According to r²SCAN, Ce4Si2O7Se3 (I41/amd) has a computed E_g^dir of 0.68 eV.

At the r²SCAN+rVV10 level, Hg2SnS2Br2 (P21/c) shows a computed E_g^dir of 2.25 eV and a computed energy gap including spin-orbit interaction of 2.08 eV.

According to GW (G0W0 from r²SCAN), MgV2O4 (I41/a) has a computed E_g^dir of 1.40 eV, a computed energy gap including spin-orbit interaction of 1.37 eV, a quasiparticle weight at the valence band maximum of 0.61 and a renormalisation factor Z at the conduction-band minimum of 0.61.

According to HSE, AuIn2S3Cl (R-3m) has a computed E_g^dir of 1.04 eV, a computed energy gap including spin-orbit interaction of 0.97 eV and a computed smallest direct gap including spin–orbit coupling (SOC) of 0.97 eV.

According to HSE, Cs2NaTiF6 (C2/m) has a computed E_g^dir of 3.24 eV.

At the HSE level, C18H32Cl2N2O4 (P-1) shows a computed E_g^dir of 2.63 eV and a computed energy gap including spin-orbit interaction of 2.63 eV.

According to HSE, PtI3 (C2/c) has a computed E_g^dir of 1.00 eV, a computed energy gap including spin-orbit interaction of 0.82 eV and a computed smallest direct gap including spin–orbit coupling (SOC) of 0.95 eV.

According to HSE, TlAlBr4 (P2/c) has a computed E_g^dir of 4.96 eV, a computed energy gap including spin-orbit interaction of 4.62 eV and a computed smallest direct gap including spin–orbit coupling (SOC) of 4.62 eV.

According to r²SCAN, HoPtF7 (P21/c) (remark: 4f levels left out) has a computed E_g^dir of 2.93 eV, a computed energy gap including spin-orbit interaction of 2.74 eV and a computed smallest direct gap including spin–orbit coupling (SOC) of 2.74 eV.

At the HSE level, Y2W2O7 (R3m) shows a computed E_g^dir of 0.15 eV.

At the r²SCANh level, Mg8Hg3ZnS12 (P1) shows a computed E_g^dir of 2.97 eV, a computed energy gap including spin-orbit interaction of 2.96 eV, a crystal density of 3.74 g/cm³ and a formation energy ΔE_cp relative to the most competing phases of 34 meV atom⁻¹.

At the SCAN level, Li2WO3(TeO3) (P21/c) shows a computed E_g^dir of 4.02 eV.